Simulation summary

Task: estimate the r²SCAN result for trigonal ZnPtTeO6 (space group P-31c).
Answer: energy above hull 9 meV/atom, cohesive energy 3.99 eV/atom, density 7.91 g/cm³ and formation energy with spin-orbit coupling -1.049 eV/atom

Q: What does r2SCAN+rVV10 give for triclinic Nb6SI9 (space group P-1)?
A: The effective density of valence states at 300 K is 1e+20 per cm³, the distance to the next valence band of its spin is 0.00 eV and the distance to the valence top of the other spin is 0.01 eV.

Q: What does r²SCAN give for cubic Ti3TaC4 (space group Pm-3m)?
A: The states at Fermi level with spin-orbit coupling is 0.21 per eV per atom and the cohesive energy with spin-orbit coupling is 7.45 eV/atom.

Q: What does DFT-LDA give for cubic Ru3Ga (space group Fm-3m)?
A: The density of states within about 0.2 eV of the Fermi level is 1.073 states/eV per atom, the mean Fermi velocity is 2.065 10⁵ m/s, the spin polarisation near the Fermi level is -4.14 % and the largest spin moment on one atom is 0.822 μB.